First-principles data

SnGe7Si16S48 (C2) | r2SCANh | unit-cell volume (Z = 2) 3305 Å³
monoclinic Mg2SeIBr (No. 12) | r2SCAN+D3(BJ) | unit cell volume (20 atoms) 524.2 Å³